First-principles data

Q: What does PBEsol+DMFT give for Co2PdSi2 (space group P4/mbm)?
A: The γ is 8.530 mJ/(mol K²).

Q: What does PBEsol+DMFT give for TiNb<sub>4</sub>C<sub>3</sub> (space group P6<sub>3</sub>/mmc, No. 194)?
A: The γ is 17.736 mJ/(mol K²).

Q: What does PBEsol+DMFT give for VW4 (space group R-3m)?
A: The γ is 5.290 mJ/(mol K²).

Q: What does PBEsol+DMFT give for Cr<sub>3</sub>Mn<sub>2</sub>Ta (space group Amm2, No. 38)?
A: The γ is 17.472 mJ/(mol K²).

Task: estimate the PBEsol+DMFT result for AlTaNb (space group P6<sub>3</sub>/mmc, No. 194).
Answer: γ 5.595 mJ/(mol K²)

Task: estimate the PBEsol+DMFT result for Ni<sub>2</sub>ReCa<sub>2</sub> (space group C2/m, No. 12).
Answer: γ 13.445 mJ/(mol K²)

Task: estimate the PBEsol+DMFT result for InV<sub>2</sub> (space group I4/mmm, No. 139).
Answer: γ 6.894 mJ/(mol K²)

Q: What does PBEsol+DMFT give for A15 V3Si (space group Pm-3n) (+0.75% shear strain between [110] and [001])?
A: The γ is 24.500 mJ/(mol K²).
As measured, unstrained V3Si (A15, Pm-3n) has a Sommerfeld coefficient of 52.8 mJ/(mol K²).

Task: estimate the PBEsol+DMFT result for PtRhFeV (space group Pmmm, No. 47) (external pressure of 3 GPa).
Answer: γ 19.220 mJ/(mol K²)

Q: What does PBEsol+DMFT give for Ga<sub>2</sub>Ti<sub>5</sub>HfO<sub>2</sub> (space group Amm2, No. 38)?
A: The γ is 19.31 mJ/(mol K²).

Task: estimate the PBEsol+DMFT result for GaZnTiIn (space group Pmmm, No. 47).
Answer: γ 3.452 mJ/(mol K²)

Q: What does PBEsol+DMFT give for NbVCN (space group R-3m, No. 166)?
A: The γ is 5.020 mJ/(mol K²).

Q: What does PBEsol+DMFT give for GaPd<sub>2</sub>La (space group R-3m, No. 166)?
A: The γ is 5.176 mJ/(mol K²).

Task: estimate the PBEsol+DMFT result for Rh<sub>3</sub>Cr (space group Pm-3m, No. 221).
Answer: γ 35.972 mJ/(mol K²)

Task: estimate the PBEsol+DMFT result for NbTa<sub>2</sub>N<sub>3</sub> (space group Cm, No. 8).
Answer: γ 0.480 mJ/(mol K²)

Task: estimate the PBEsol+DMFT result for 1T-NbTe<sub>2</sub> (under uniaxial strain of -1.5% in the [1-100] direction).
Answer: γ 5.589 mJ/(mol K²)
Experiment gives unstrained NbTe2 (C2/m) a Sommerfeld coefficient of 3 mJ/(mol K²).